Calculated properties

Within r2SCAN+rVV10, MoNb2O7 (P1, triclinic) is found to have a magnetic moment of 0.06 μB per formula unit. Within r2SCAN+rVV10, CuC6H8O4·2H2O (P-1, triclinic) is found to have a magnetic moment per formula unit of 1.0 μB. Within HSE06, TiLaLiO4 (I4mm, tetragonal) is found to have a total spin moment of 0.00 μB/formula unit. sodium hafnate (Na2HfO3) (C2/m, monoclinic) was studied in r2SCAN, where its magnetic moment equals 0.00 μB per formula unit. Within r2SCAN, YBiAl2O6 (Pmn21) is found to have a magnetic moment per formula unit of 0.00 μB. Within r2SCAN+rVV10, Ag5S3 (I4/m, tetragonal) is found to have a net magnetic moment of 0.00 μB per formula unit. Within PBE, anti-Ruddlesden-Popper Sr4P2O (I4/mmm, tetragonal) is found to have a total spin moment of 0.00 μB/formula unit. IrOs6Re (Pmm2, orthorhombic) was studied in r2SCAN, where its magnetic moment equals 0.00 μB/formula unit.